Task: estimate the r²SCAN result for monoclinic NiPd2Sn4 (space group Cm).
Answer: calculated band gap E_g 0.0 eV